According to DFT-r2SCAN, TiVWMo (F-43m) has a ΔE$_{hull}$ of 30 meV per atom, a cohesive energy of 5.81 eV atom⁻¹, a N(E$_{F}$) of 0.81 per eV per atom, a γ$_{band}$ of 7.64 mJ/(mol K²), a ρ$_{calc}$ of 10.22 g/cm3 and a ΔH$_{f}$ (incl. SOC) of -0.065 eV atom⁻¹.